Gd in contact with GaN(0001) by r²SCAN => interface energy per unit area -3.22 J m⁻²
TiCu2Al in contact with c-BN(110) by r²SCAN => interface energy per unit area 3.25 J m⁻²
CoSi in contact with Ga2AsP(001) by r²SCAN => interface energy per unit area 1.84 J m⁻²
Ru2B3 in contact with GaN(0001) by r²SCAN => interface energy per unit area 1.88 J m⁻²